Task: estimate the r²SCAN+rVV10 with HSE06 band edges result for I4/mcm W5Si3(101) on a Cmcm MgTi2O5(001) substrate (remark: this method failed a lab check: a barrier's change between two metals on one substrate).
Answer: Schottky barrier height for electrons 0.66 eV and Schottky barrier height for holes 3.79 eV

Task: estimate the r2SCAN result for RbBF4 (Pnma).
Answer: RMS atomic displacement (F, a axis, 298 K) 0.220 Å, u_rms(F) along b at 298 K 0.215 Å and root-mean-square displacement of fluorine along the c axis at 298 K 0.215 Å

Task: estimate the r2SCAN result for Tm2Ni2Sn (P4/mbm).
Answer: minimum Ni–Ni interatomic distance 2.48 Å, d_NN(Tm–Ni) 2.77 Å and d_NN(Ni–Sn) 2.88 Å

When Co3S4 (linnaeite, Fd-3m) is measured, the density is 4.8 g/cm³.
Q: What does r2SCAN give for Co3S4 (C2/m)?
A: The hull distance is 65 meV atom⁻¹, the atomization energy per atom is 4.19 eV atom⁻¹ and the ρ is 4.97 g/cm³.

Task: estimate the r2SCAN result for Na2HBO2 (Cmcm).
Answer: sodium electric field gradient (V_zz) 0.58 ×10²¹ V/m², electric field gradient asymmetry η at the sodium nucleus 0.76, magnitude of the Na quadrupole coupling constant 1.46 MHz, highest nuclear quadrupole resonance frequency of sodium 0.794 MHz, hydrogen electric field gradient (V_zz) 1.71 ×10²¹ V/m² and electric field gradient asymmetry η at the hydrogen nucleus 0.09

Task: estimate the r²SCAN+rVV10 with HSE06 band edges result for the SiC(110) (zinc blende structure)–Tl(0001) interface.
Answer: Schottky barrier height for electrons 0.57 eV

Task: estimate the r²SCAN+rVV10 result for BiAgCaSr (F-43m) (evaluated at temperature T = 300 K).
Answer: 50% thermal conductivity accumulation frequency 30 cm-1 and 90% thermal conductivity accumulation frequency 109 cm-1

Task: estimate the Boltzmann equation in r²SCAN result for scheelite-type KTcO4 (I41/a).
Answer: wave-like tunneling fraction of the lattice thermal conductivity at 300 K from the Boltzmann transport equation with r2SCAN 24.85 %, ratio of κ_L in the most conductive direction to that in the least conductive at 300 K (Boltzmann transport, r²SCAN) 1.02, minimum over directions of the lattice thermal conductivity κ_l at 300 K from r2SCAN Boltzmann transport 0.89 W m-1 K-1, average phonon linewidth-to-frequency ratio at 300 K from the Boltzmann transport equation with r2SCAN 6.38 % and r2SCAN direction-averaged lattice thermal conductivity κ_L at 300 K 0.905 W m-1 K-1